Calculated properties

crystal  symmetry  system  functional  phonon frequency below which 50% of the heat is carried for a grain size of 100 nm [1/cm]  phonon frequency below which 90% of the heat is carried for a grain size of 100 nm [1/cm]
thiospinel CoRh2S4  Fd-3m  at 600 K  r2SCAN  83  136
orthorhombic AsRuSb  Pmn2_1, orthorhombic  temp. 600 K  r2SCAN  105  186